Calculated properties

Task: estimate the G0W0 with the Bethe-Salpeter equation (from r²SCAN) result for BPS₄ (P2₁).
Answer: energy of the lowest-lying direct excitonic state at the G₀W₀+BSE level 3.80 eV and theoretical binding energy of the exciton associated with the optical gap 0.39 eV